DFT results

Compound & Symmetry & Case & Theory & Result \\
\hline
triclinic Rh$_{2}$F$_{13}$ & P$\bar{1}$, No. 2 & - & r²SCAN & formation energy from the elements -1.28 eV atom⁻¹ \\
CuAu-ordered In$_{0.5}$Ga$_{0.5}$P & - & (001) biaxial strain, ε = +1% & MACE-MPA-0 (machine-learned potential) & mean atomic volume 24.0 Å³/atom \\